compound; space group; method; result
TaPd3H; I4mm; r2SCAN; "unit cell volume 127.1 Å³; number of atoms in the cell 10; volume per atom 12.71 Å³"
Au2Pb; Fd-3m; revPBE; "unit cell volume 550.5 Å³; number of atoms in the cell 24"
BaSrHf2O6; Cmcm; r2SCAN; "unit cell volume 566.0 Å³; number of atoms in the cell 40; volume per atom 14.15 Å³"
Sr2CuO4; I4/mmm; SCAN+rVV10; "unit cell volume 180.3 Å³; number of formula units Z 2"
ZnGa2Se4; P-42m; WC; "unit cell volume 164.6 Å³; number of atoms in the cell 7"
Li2TaNbO6; Fm-3m; r2SCAN; "unit cell volume 486.6 Å³; number of atoms in the cell 40; volume per atom 12.16 Å³"
YSc2In2N5; I4/mmm; PBE; "unit cell volume 256.9 Å³; number of formula units Z 2; volume per atom 12.84 Å³"
Th2CN; R-3m; r2SCAN; "unit cell volume (hexagonal axes, 12 atoms) 220.9 Å³; volume per atom 18.41 Å³"
ordered AgIn0.5Ga0.5S0.5Se1.5; P1; HSE06; "unit cell volume 206.2 Å³; number of atoms in the cell 8"
beta-Sn; -; r2SCAN; unit cell volume (4 atoms) 110.3 Å³
Ti5In; Amm2; MACE-MPA-0 (machine-learned potential); "unit cell volume 215.8 Å³; number of atoms in the cell 12"
L10 FeNi; P4/mmm; SevenNet-0 (machine-learned potential); "unit cell volume 22.60 Å³; number of atoms in the cell 2"